Computed values

According to r²SCAN, Ti₃As₂S₆ in R3̄m has a density of 3.44 g/cm³, an energy above competing phases of 4 meV/atom, a cohesive energy of 4.63 eV/atom and a states at Fermi level of 0.08 per eV per atom.
At the r2SCAN+rVV10 level, BaLu₂O₄ in Fd3̄m shows a net magnetic moment of 0.00 μB per atom.